optPBE-vdW gives Pt2CuAl (space group P4/mmm) a formation energy of -0.7 eV/atom. r²SCAN gives CoNbO4 (space group I41md) a formation energy of -2.2 eV/atom. r²SCAN predicts that SrPt2PbGe (space group P4/nmm) has a formation energy of -0.7 eV/atom. r²SCAN predicts that Sr2AgInAs2H2 (space group P-4m2) has a formation energy of -0.7 eV/atom. DFT-LDA gives HfW4Si3C8 (space group P3m1) (remark: doubtful: it includes the strain energy of another functional's geometry) a formation energy of 0.3 eV/atom. r²SCAN predicts that HfCo2Si2 (space group I4/mmm) (no spin) has a formation energy of -0.7 eV/atom. r2SCAN-L gives NaLaZr2O6 (space group R3) a formation energy of -3.4 eV/atom. r²SCAN predicts that Zr2CN (space group R-3m) has a formation energy of -1.5 eV/atom. HSE gives Ag4In (space group C2/m) (remark: doubtful: it includes the strain energy of another functional's geometry) a formation energy of -0.1 eV/atom. r²SCAN gives PdP3O9 (space group P-1) a formation energy of -1.9 eV/atom. DFT-LDA predicts that Mg4SnSb (space group P4/mmm) has a formation energy of -0.2 eV/atom. r2SCAN+rVV10 gives SrLaTe2 (space group P-3m1) a formation energy of -1.9 eV/atom. PET-OMAD-S (machine-learned potential) predicts that Pd3Sb2Sn3 (space group R-3m) has a formation energy of -0.1 eV/atom. r²SCAN gives Sc5PS4 (space group Immm) a formation energy of -2.1 eV/atom. r²SCAN predicts that Y4ScAu5 (space group P4/mmm) has a formation energy of -0.9 eV/atom. r2SCAN+rVV10 gives Tl2TiBr6 (space group Fm-3m) a formation energy of -1.2 eV/atom. r²SCAN gives TaMoN2 (space group P63/mmc) a formation energy of -0.9 eV/atom. r²SCAN gives Al2SiTe (space group I-42d) a formation energy of -0.2 eV/atom. r²SCAN predicts that BaGeV2O8 (space group C2/m) has a formation energy of -2.6 eV/atom. r2SCAN+U predicts that Na2CdCoO4 (space group I-4) has a formation energy of -1.3 eV/atom. r2SCAN+U gives CuMgF4 (space group I4/mcm) a formation energy of -2.8 eV/atom. r²SCAN predicts that CuRh(SO4)2 (space group C2/m) has a formation energy of -1.1 eV/atom. DFT-LDA gives YPd4Cu2In (space group R-3m) (remark: doubtful: it includes the strain energy of another functional's geometry) a formation energy of -0.5 eV/atom. r²SCAN predicts that ilmenite NaSbO3 (space group R-3) has a formation energy of -1.8 eV/atom.